{"compound": "trigonal vanadium molybdenum nitride VMo₇N₈", "space_group": "P3m1", "method": "SevenNet-0 (machine-learned potential)", "unit-cell volume (16 atoms) [Å³]": 161.7, "volume per atom [Å³]": 10.11}
{"compound": "TiNbPd2", "space_group": "P4/mmm", "method": "DFT (r2SCAN)", "cell volume V (Z = 1) [Å³]": 63.00, "volume per atom [Å³]": 15.75}
{"compound": "monoclinic europium gadolinium silver telluride EuGdAgTe₃", "space_group": "P2₁/m", "method": "r2SCAN+rVV10", "conventional cell volume [Å³]": 369.8, "number of atoms in the cell": 12}
{"compound": "cubic lanthanum gold antimonide La₃Au₃Sb₄", "space_group": "I4̄3d", "method": "DFT (r2SCAN)", "conventional cell volume (40 atoms) [Å³]": 1065, "volume per atom [Å³]": 26.62}
{"compound": "Fe2V4O13", "space_group": "P4/mmm", "method": "r2SCAN+U", "conventional cell volume (19 atoms) [Å³]": 424.1}
{"compound": "orthorhombic NaKCs₂OI₂", "space_group": "Immm", "method": "MACE-MPA-0 (machine-learned potential)", "unit cell volume (14 atoms) [Å³]": 533.9}
{"compound": "monoclinic strontium yttrium telluride SrY₂Te₄", "space_group": "P2/m", "method": "DFT (r2SCAN)", "volume of the unit cell [Å³]": 259.8, "number of formula units Z": 1, "volume per atom [Å³]": 37.12}
{"compound": "Ba3Sb", "space_group": "P21/m", "method": "r2SCAN+rVV10", "unit cell volume [Å³]": 435.5, "number of atoms in the cell": 8, "volume per atom [Å³]": 54.44}
{"compound": "monoclinic La₃FeNiAu₂ intermetallic", "space_group": "Cm", "method": "hybrid DFT (HSE06)", "remark": "not the ground state; doubtful", "volume of the unit cell [Å³]": 351.6, "number of formula units Z": 2}
{"compound": "cubic HfNbCr₄ intermetallic", "space_group": "F4̄3m", "method": "MACE-MPA-0 (machine-learned potential)", "unit cell volume [Å³]": 349.5, "number of formula units Z": 4, "volume per atom [Å³]": 14.56}
{"compound": "triclinic TeSe₅", "space_group": "P1", "method": "PET-OMAD-S (machine-learned potential)", "remark": "doubtful: it relaxed to a cell whose proportions differ from the given one's by over 8%", "unit cell volume (Z = 1) [Å³]": 150.9}
{"compound": "monoclinic lanthanum gallium antimonide La₄GaSb", "space_group": "C2/c", "method": "DFT (r2SCAN)", "volume of the conventional unit cell (Z = 4) [Å³]": 756.7}
{"compound": "Ba3Pd4Ag2", "space_group": "C2/m", "method": "DFT (r2SCAN)", "cell volume [Å³]": 466.0, "number of atoms in the cell": 18}
{"compound": "chalcopyrite SnBeAs₂", "method": "DFT (r2SCAN)", "cell volume V (16 atoms) [Å³]": 356.5}
{"compound": "tetragonal calcium beryllium nitride CaBe₂N₂", "space_group": "I4/mcm", "method": "r2SCAN+rVV10", "volume of the conventional unit cell (20 atoms) [Å³]": 207.4}
{"compound": "trigonal Zn₃SiSe₂F₆", "space_group": "P3̄m1", "method": "HSE06+D3", "cell volume V (Z = 1) [Å³]": 203.9}
{"compound": "Ca2MnPt4Si3", "space_group": "P-4m2", "method": "DFT (r2SCAN)", "cell volume V [Å³]": 177.2, "number of atoms in the cell": 10, "volume per atom [Å³]": 17.72}
{"compound": "monoclinic CuBSSe", "space_group": "Cc", "method": "SevenNet-l3i5 (machine-learned potential)", "volume of the unit cell [Å³]": 250.7, "number of atoms in the cell": 16}
{"compound": "tetragonal GeSi₈C₉", "space_group": "I4̄m2", "method": "r2SCAN+rVV10", "cell volume V (Z = 2) [Å³]": 376.9}
{"compound": "cubic zirconium mononitride", "method": "DFT (LDA)", "cell volume [Å³]": 92.48, "number of atoms in the cell": 8}
{"compound": "cubic molybdenum gallium fluoride MoGaF₆", "space_group": "Fm3̄m", "method": "DFT (PBEsol)", "cell volume V [Å³]": 485.0, "number of atoms in the cell": 32, "volume per atom [Å³]": 15.16}
{"compound": "seifertite (silicon dioxide)", "space_group": "Pbcn", "method": "PET-OMat-S (machine-learned potential)", "cell volume V (Z = 4) [Å³]": 94.68}
{"compound": "monoclinic TiPO₄F", "space_group": "C2/c", "method": "r2SCAN+rVV10", "unit cell volume [Å³]": 327.3, "number of atoms in the cell": 28}
{"compound": "monoclinic BiScSb₂Se₃Te₃", "space_group": "Pm", "method": "PBE+D3(BJ)", "cell volume [Å³]": 287.6, "number of formula units Z": 1}
{"compound": "CoAu2Cu", "space_group": "C2/m", "method": "RPBE", "unit cell volume [Å³]": 124.5, "number of atoms in the cell": 8}
{"compound": "CaAu5Al", "space_group": "I-4m2", "method": "PET-OMAD-S (machine-learned potential)", "cell volume (Z = 2) [Å³]": 257.0, "volume per atom [Å³]": 18.36}
{"compound": "tetragonal indium nickel bismuth antimonide In₂Ni₂BiSb", "space_group": "P4̄m2", "method": "SOGGA", "unit cell volume [Å³]": 121.6, "number of atoms in the cell": 6}
{"compound": "cubic manganese dichloride", "space_group": "Fm3̄m", "method": "rev-vdW-DF2", "remark": "not the ground state", "unit cell volume [Å³]": 249.7, "number of formula units Z": 4}
{"compound": "RhAl3", "space_group": "P4/mmm", "method": "DFT (PBEsol)", "volume of the conventional unit cell (Z = 1) [Å³]": 60.13}
{"compound": "rhombohedral Ti₂Hf₂C₃N", "space_group": "R3m", "method": "PET-MAD-S 1.6 (machine-learned potential)", "cell volume (hexagonal axes, Z = 3) [Å³]": 268.2}
{"compound": "Hf2TiRh3", "space_group": "P4/mmm", "method": "DFT (PBEsol)", "volume of the conventional unit cell (6 atoms) [Å³]": 96.11, "volume per atom [Å³]": 16.02}
{"compound": "orthorhombic tantalum disilicide", "space_group": "Pnma", "method": "MS0", "unit-cell volume [Å³]": 181.5, "number of atoms in the cell": 12}